Computed values

Crystal	Space group	Case	Functional	Remark	Result
rhombohedral MoPt3	No. 166	-	LDA	-	DOS near E_F (about ±0.2 eV) 0.864 states/eV per atom; average electron speed at the Fermi level 5.098 10⁵ m/s
hexagonal Co5In	No. 189	-	r2SCAN	-	DOS near E_F (about ±0.2 eV) 0.767 states/eV per atom; spin polarization P close to the Fermi level -64.34 %; maximum local spin moment 1.911 Bohr magnetons
Ba2IrCu	R3m	-	PBEsol	-	DOS near E_F (about ±0.2 eV) 0.469 states/eV per atom
tetragonal CHfNZr	No. 119	(100) surface, 11.5 Å film	MS1	doubtful	DOS near E_F (about ±0.2 eV) 0.186 states/eV per atom
La3B2C2N2	C2/m	-0.5% biaxial strain in the (100) plane	rMS-RPBEl	-	DOS near E_F (about ±0.2 eV) 0.220 states/eV per atom
trigonal In2S3Y	No. 164	-	PBEsol+SOC	-	DOS near E_F (about ±0.2 eV) 0.377 states/eV per atom
CoNiSn2	P21/m	-	r2SCAN	-	DOS near E_F (about ±0.2 eV) 0.586 states/eV per atom
monoclinic Ni5Ti	No. 12	-	HSE06	-	DOS near E_F (about ±0.2 eV) 0.513 states/eV per atom
TaW	Fd-3m	(311) surface, 3.9 Å film	r2SCAN	-	DOS near E_F (about ±0.2 eV) 1.126 states/eV per atom
tetragonal BCCr4	No. 97	+1.6% biaxial strain in the (001) plane	TPSS	-	DOS near E_F (about ±0.2 eV) 0.845 states/eV per atom
Ti5AlSn2	I4/mcm	(101) surface, 11.5 Å film	PBEsol	-	DOS near E_F (about ±0.2 eV) 1.266 states/eV per atom
CaYPd2As2	P-3m1	-	TM	-	DOS near E_F (about ±0.2 eV) 0.357 states/eV per atom